We ran GGA-PBEsol on TaMoCo5Cu in No. 123 and found that its isotropic aggregate V_S is 3.441 km s⁻¹ and its θ_D from the mean sound velocity is 505.6 K.

When GaAl2Te3 in No. 12 (evaluated at temperature T = 600 K) is calculated with r2SCAN+rVV10, the lattice thermal conductivity κ_L is 2.6 W/mK, the κ_L (isotopically pure) is 2.6 W/mK, the lattice thermal conductivity κ_L for 100 nm grains is 1.8 W/mK, the phonon thermal diffusivity is 2.0 mm²/s, the volumetric heat capacity at constant volume is 1.31 MJ/(m³ K) and the mode-heat-capacity-weighted average anharmonic linewidth as a percentage of frequency is 2.1.

We ran rVV10 on BiSb3STe5 in Pm (+2.4% uniaxial strain along [001]) (remark: doubtful: differences from other cells or methods may come from unequal k-meshes, smearings or other settings; without LO-TO splitting) and found that its top zone-centre optical mode is 166 cm^-1.

We ran r2SCAN+rVV10 on the (010) facet of BaAu2SbAs in No. 11 (top layer BaAu2SbAs, then BaAu2SbAs) and found that its electron work function is 4.01 eV.

When P6222 NbSi2(0001) on Fm-3m CoSi2(111) is calculated with r2SCAN+rVV10, the work of separation is 3.06 J/m^2, the shortest interatomic distance across the interface is 2.27 Å and the CPD is -0.99 eV.

We ran r2SCAN+rVV10 on Rb2U2S5 in Cmce and found that its ΔH_f is -1.75 eV per atom.

When Nb2Mn3Pt in No. 166 is calculated with r2SCAN + SOC, the magnetocrystalline anisotropy constant is 2.91 MJ/m³ and the MAE is 0.56 meV per magnetic atom.

We ran r2SCAN+U on Ba2CrNbO6 in No. 194 and found that its net magnetic moment μ is 0.00 Bohr magnetons per atom.

When ScRuRhSb in F-43m is calculated with r²SCAN, the net magnetic moment μ is 0.25 Bohr magnetons per atom.

We ran optB88-vdW on C14H8S2 in No. 14 (at 2 GPa) and found that its hole conductivity effective mass (directional harmonic mean) is 2.076 m_e.

We ran r²SCAN on GaAl5 in No. 65 and found that its reflectance (λ = 450 nm) is 91 %, its reflectance (λ = 550 nm) is 90 %, its reflectance (λ = 633 nm) is 88 % and its reflectance (λ = 650 nm) is 87 %.

We ran r2SCAN+rVV10 with HSE06 band edges on interstitial S in In2Se2S in I41md (in the growth that favours it most) and found that its defect formation energy ΔH_D,q (q = +2, E_F = E_V) is 0.34 eV, its defect formation energy ΔH_D,q (q = +1, E_F = E_V) is 0.72 eV, its defect formation energy ΔH_D,q (q = 0, E_F = E_V) is 0.51 eV, its defect formation energy ΔH_D,q (q = -1, E_F = E_V) is 2.62 eV and its defect formation energy ΔH_D,q (q = -2, E_F = E_V) is 4.13 eV.

When Pd14CuIn in No. 38 is calculated with r²SCAN, the V_zz at the Cu nucleus is 3.00 ×10²¹ V/m², the Cu-site field-gradient asymmetry parameter is 0.12, the magnitude of C_Q(Cu) is 16.0 MHz, the highest NQR transition frequency for Cu is 8.01 MHz, the V_zz at the In nucleus is 3.60 ×10²¹ V/m² and the In-site field-gradient asymmetry parameter is 0.58.

We ran r²SCAN on the (001) facet of Zr3Ga5 in No. 63 and found that its surface energy σ is 1.71 J/m^2.

We ran r²SCAN on CaTiN2 in No. 33 and found that its number of electrons in occupied 3d states per Ti atom is 2.3, its Ti 3d-band center vs. VBM (occupied states) is -2.26 eV, its number of electrons in occupied 2p states per N atom is 4.4 and its N 2p-band center vs. VBM (occupied states) is -1.85 eV.

We ran r2SCAN+rVV10 shifted to the HSE06 gap on C20H40Cl2CoN8O6 in No. 2 and found that its static refractive index n(0) is 1.57, its electronic part of the relative permittivity (ε_el) is 2.45, its n(589 nm) is 1.58, its long-wavelength Δn is 0.079, its optical anisotropy Δn (589 nm) is 0.082 and its ν_d is 66.

When P6422 TaSi2(10-10) on P3221 SiO2(01-11), fit 2 is calculated with r2SCAN+rVV10 (remark: this method failed a lab check: work of separation), the work of separation is 1.70 J/m^2.

We ran r2SCAN+U on RbMnCl2F in No. 123 and found that its number of electrons in occupied 4p states per Rb atom is 6.0, its Rb 4p-band center vs. VBM (occupied states) is -9.00 eV, its number of electrons in occupied 3d states per Mn atom is 5.2, its Mn 3d-band center vs. VBM (occupied states) is -2.12 eV, its number of electrons in occupied 3p states per Cl atom is 5.7 and its Cl 3p-band center vs. VBM (occupied states) is -1.92 eV.

We ran r²SCAN on Zr2InSb2 in No. 127 and found that its ħω_p is 2.50 eV, its RMS Fermi velocity is 3.33 ×10⁵ m/s, its ρ·λ is 27.6 ×10⁻¹⁶ Ω m², its lowest Drude plasma frequency is 2.32 eV, its maximum plasma frequency is 2.82 eV and its electrical resistivity times electron mean free path (ρ·λ) for transport along the best axis is 20.7 ×10⁻¹⁶ Ω m².

We ran r²SCAN on ScMg3Pd4 in P4/mmm and found that its ħω_p is 5.52 eV, its RMS Fermi velocity is 7.78 ×10⁵ m/s, its ρ·λ is 13.5 ×10⁻¹⁶ Ω m², its lowest Drude plasma frequency is 2.76 eV, its maximum plasma frequency is 6.47 eV and its electrical resistivity times electron mean free path (ρ·λ) for transport along the best axis is 10.2 ×10⁻¹⁶ Ω m².

When CeFeSi-type GdTiGe is calculated with r²SCAN, the modulus of elasticity in shear is 58.0 GPa, the modulus of elasticity in tension is 142 GPa, the Poisson ratio (ν) is 0.23, the mass per unit volume is 7.17 g/cc, the bulk modulus is 86.8 GPa and the A_U is 0.46.

We ran r2SCAN+rVV10 on K2Cu2SeS in Amm2 and found that its shortest Cu–S bond length is 2.15 Å, its shortest Cu–Se bond length is 2.27 Å, its shortest K–S bond length is 3.18 Å and its shortest K–Se bond length is 3.24 Å.

We ran r²SCAN on LaRu2IrB2 in No. 65 and found that its Re ε_r at 633 nm wavelength is 3.6 and its ε″(633 nm) is 17.

When amorphous aluminum lanthanum oxynitride (Al0.73La0.27O1.147N0.235) is calculated with r2SCAN+rVV10 (remark: a learned potential made the glass), the high-frequency dielectric constant is 3.55 and the zero-frequency dielectric constant is 13.9.

We ran r²SCAN on Hf20RhAg3Sn12 in No. 162 and found that its mass per unit volume is 11.96 g/cc, its energy above the convex hull of competing phases is 33 meV per atom, its atomization energy per atom is 5.43 eV per atom and its Fermi-level density of states is 0.63 per eV per atom.

We ran r²SCAN on FrCdCl3 in No. 221 (remark: doubtful) and found that its hole conductivity effective mass (directional harmonic mean) is 0.643 m_e.

We ran r2SCAN + SOC on LaTe2 in No. 28 (remark: The undoped crystal's own electrons and holes change the coefficient by 10 μV/K or more up to 10²⁰ per cm³ at 300 K, up to 10²⁰ at 600 K and up to 10²⁰ at 900 K, and the second set's often at heavier doping and lower temperature too. Those values hang on the overlap, and on giving electrons and holes the same relaxation time. r2SCAN can close a real gap. HSE06 gives these bands no gap) and found that its intrinsic electrical conductivity divided by the relaxation time at room temperature is 22 ×10¹⁸ per Ω m s, its intrinsic electrical conductivity divided by the relaxation time at 600 K is 36 ×10¹⁸ per Ω m s and its intrinsic electrical conductivity divided by the relaxation time at 900 K is 50 ×10¹⁸ per Ω m s.

When AgAlGeTe4 in I-4 is calculated with r2SCAN and r2SCAN+rVV10 (remark: signs depend on the cell's orientation), the ionic contribution to the clamped EO tensor element r41 is -1.67 pm/V, the ionic contribution to the clamped EO tensor element r63 is -0.49 pm/V, the ionic contribution to the clamped EO tensor element r51 is 1.58 pm/V and the ionic contribution to the clamped EO tensor element r13 is 0.37 pm/V.

When Y2BiO2(101) on a dimolybdenum carbide (101) substrate is calculated with r2SCAN+rVV10, the work of separation is 2.23 J/m^2, the shortest interatomic distance across the interface is 2.09 Å and the CPD is -1.72 eV.

When CmCl3 in No. 176 is calculated with r2SCAN and HSE06, the electronic part of the relative permittivity (ε_el) is 3.64, the lattice contribution to the permittivity ε_latt is 5.83, the refractive index (RI) is 1.91, the refractive index anisotropy (Δn) is 0.090, the optical reflectivity at photon energies below E_g is 0.097 and the α_e is 11.3 Å³ per formula unit.

We ran r2SCAN+rVV10 on Rb2Sn2S3 in No. 199 and found that its net magnetic moment μ is 0.00 Bohr magnetons per atom.

When HfTe5 in No. 63 is calculated with r2SCAN+rVV10, the pressure coefficient dω/dp of the highest optical phonon is -0.8 cm-1/GPa, the Gruneisen parameter of the highest phonon mode is -0.08, the minimum mode Grüneisen parameter for frequencies at or above 50 cm-1 is -0.08 and the bulk modulus B is 22 GPa.